Calculated properties

crystal; space group; functional; mean Bader basin volume V_Bader of Ti [Å^3]; mean Bader basin volume V_Bader of Rh [Å^3]; mean Bader basin volume V_Bader of In [Å^3]
In4Rh2Ti5; Pbam; r²SCAN; 12.0; 21.7; 23.1